First-principles data

A15 Mo3Pt by PBE => cell volume V (8 atoms) 125.7 Å³